Computed values

PBEsol+U gives PbSrHfTiO6 (#216) a unit-cell volume of 518.6 Å³ and a number of atoms in the cell of 40. DFT-r2SCAN gives eta-Mn3N2 a unit-cell volume (Z = 2) of 105.8 Å³. DFT-PBEsol predicts that Ca4PSbO (#107) has a unit-cell volume (14 atoms) of 325.1 Å³ and a volume per atom of 23.22 Å³. rev-vdW-DF2 predicts that Sb3SiSe6 (#146) has a unit-cell volume (hexagonal axes, 30 atoms) of 857.4 Å³ and a volume per atom of 28.58 Å³. r²SCAN+U predicts that NaCa2Ni2O6 (#15) has a unit-cell volume (Z = 4) of 485.3 Å³ and a volume per atom of 11.03 Å³. DFT-r2SCAN predicts that Y6Co2Au (#71) has a unit-cell volume of 887.8 Å³ and a number of atoms in the cell of 36. SevenNet-0 (machine-learned potential) predicts that MgZnTe2 (#156) has a unit-cell volume of 255.7 Å³ and a number of formula units Z of 2. SevenNet-l3i5+D3(BJ) (machine-learned potential) predicts that RbScGaF7 (#71) has a unit-cell volume of 549.7 Å³ and a number of atoms in the cell of 40. rMS-RPBEl predicts that Cd2InN (#194) has a unit-cell volume (8 atoms) of 156.0 Å³ and a volume per atom of 19.50 Å³. DFT-r2SCAN gives HgCdSn2Sb4 (#82) a unit-cell volume of 559.3 Å³, a number of formula units Z of 2 and a volume per atom of 34.95 Å³. HISS+SOC gives CoNiW2P4 (#164) a unit-cell volume (8 atoms) of 103.1 Å³. PET-MAD-S 1.6 (machine-learned potential) gives FrK2H3 (#164) a unit-cell volume of 160.4 Å³ and a number of formula units Z of 1. DFT-PBEsol gives VS2 (#205) a unit-cell volume of 190.0 Å³ and a number of atoms in the cell of 12. DFT-PBEsol gives Ca2MgIn3Zn4 (C222) a unit-cell volume (20 atoms) of 434.9 Å³ and a volume per atom of 21.74 Å³. PBEsol0+SOC gives GaAsO3 (R3m) a unit-cell volume (hexagonal axes, Z = 3) of 181.4 Å³ and a volume per atom of 12.09 Å³. GFN1-xTB (tight binding) predicts that TiC (#194) has a unit-cell volume of 46.31 Å³ and a number of formula units Z of 2. DFT-r2SCAN predicts that MgTa2N3 (#193) has a unit-cell volume of 245.3 Å³ and a number of formula units Z of 4. MACE-MPA-0 (machine-learned potential) gives NbMo (Cmmm) a unit-cell volume of 67.14 Å³ and a number of atoms in the cell of 4. WC predicts that Nb4As2O (#187) has a unit-cell volume (7 atoms) of 116.2 Å³. DFT (LDA) predicts that MgZn5TeSSe4 (#8) has a unit-cell volume (24 atoms) of 546.9 Å³. DFT-PBEsol predicts that ScAlTa2O8 (#3) has a unit-cell volume (12 atoms) of 130.0 Å³ and a volume per atom of 10.83 Å³. DFT-r2SCAN gives Zr2InGa (#123) a unit-cell volume of 81.15 Å³ and a number of formula units Z of 1. r²SCAN+rVV10 predicts that PbSi6C3 (#160) has a unit-cell volume (hexagonal axes, Z = 3) of 445.6 Å³. PET-OMat-S (machine-learned potential) gives GeSiO4 (#20) a unit-cell volume of 368.1 Å³ and a number of formula units Z of 4. rev-vdW-DF2 gives Bi4In4Se8TeS3 (#6) a unit-cell volume of 548.2 Å³ and a number of formula units Z of 1. PET-MAD-S 1.6+D3(BJ) (machine-learned potential) predicts that AlGa3P2As2 (Cm) has a unit-cell volume of 339.6 Å³ and a number of formula units Z of 2. DFT-r2SCAN predicts that YZr4N4 (#87) has a unit-cell volume (Z = 2) of 252.2 Å³. DFT-PBEsol gives Sn3Ge12C (#156) a unit-cell volume (Z = 1) of 377.0 Å³. DFT-r2SCAN gives Ca8Rh3Pt2 (#65) a unit-cell volume (Z = 2) of 654.4 Å³. DFT-PBE gives Sr2Zr2TeSe5 (#38) a unit-cell volume of 603.8 Å³ and a number of formula units Z of 2. vdW-DF2 gives HgCr2Se4 (#227) a unit-cell volume (Z = 8) of 1417 Å³ and a volume per atom of 25.30 Å³. DFT-r2SCAN gives Au7In6Sb2 (#164) a unit-cell volume of 348.7 Å³ and a number of atoms in the cell of 15.